First-principles data

| Crystal | Symmetry | Method | Remark | Result |
|---|---|---|---|---|
| Sr2Co3O5 | Immm | PBEsol+SOC | another spin order may be lower | magnetic moment per formula unit 7.04 μB |
| Fe2AsI | P4mm | PBE+D3(BJ) | another spin order may be lower | magnetic moment 4.62 μB per formula unit |
| La2Mn3Ge2Si4 | Cmcm | PBE | another spin order may be lower | total magnetic moment 5.19 μB/formula unit |
| Hg2ZnTe3 | Cc | r2SCAN | - | total spin moment 0.00 μB/formula unit |
| FeAlSb | P3m1 | r2SCAN+rVV10 | the magnetic order is undecided | total magnetic moment 2.50 μB per formula unit |
| Ba2GaTaO6 | Fm-3m | PBE0 | - | net magnetic moment 0.00 μB per formula unit |
| Ti5Ge3 | P6_3/mcm | r2SCANh | - | net magnetic moment 0.00 μB/formula unit |
| AgCrSiO4 | Pnma | PBE+U | another spin order may be lower | net magnetic moment 3.00 μB per formula unit |
| Na15Mg4Al7Sn4O30 | P1 | r2SCAN | - | total spin moment per formula unit 0.00 μB |
| LaZnO2 | P-1 | r2SCAN | - | net moment per formula unit 0.00 μB |
| PaPt2Al | Fm-3m | r2SCAN | - | total magnetic moment 0.00 μB per formula unit |
| Tl2Ba3O5Br | P4/mmm | r2SCAN+rVV10 | - | magnetic moment 0.00 μB/formula unit |
| LiUOsO6 | P-31c | r2SCAN+U | - | magnetic moment per formula unit 0.00 μB |
| CsPbSb | R-3m | r2SCAN+rVV10 | - | net moment per formula unit 0.00 μB |
| Ac2OsTe | R-3m | r2SCAN | - | net magnetic moment 0.00 μB/formula unit |
| Ti2NiAl4Si | Pmmm | PBEsol | - | total spin moment 0.00 μB/formula unit |
| ThPt12 | I4/mmm | r2SCAN | - | total magnetic moment per formula unit 0.00 μB |
| UMnB4 | Pbam | r2SCAN | - | net moment per formula unit 0.00 μB |
| Ag2Co3 | R-3m | r2SCAN | another spin order may be lower | magnetic moment 5.46 μB/formula unit |
| Ac5SbSe4 | C2/m | r2SCAN+rVV10 | - | magnetic moment per formula unit 0.00 μB |
| GeS2 | P3_121 | r2SCAN | - | net magnetisation per formula unit 0.00 μ_B |
| NpH3 | Cmc2_1 | r2SCAN | - | net moment 1.33 μB/formula unit |
| Cs2CuInCl6 | P63mc | r2SCAN+rVV10 | - | magnetic moment per formula unit 0.00 μB |
| NaCrSi2O6 | C2/c | vdW-DF-cx | in its own antiferromagnetic order | total spin moment per formula unit 0.00 μB |